DFT results

Sr2Ca4La (space group P3m1), (11-20) surface, 9.7 Å film by r2SCAN meta-GGA => density of states within about 0.2 eV of the Fermi level 1.415 states/eV per atom
Ba3Pd2P4 (space group C2/m, No. 12) by HISS (remark: doubtful) => density of states within about 0.2 eV of the Fermi level 0.122 states/eV per atom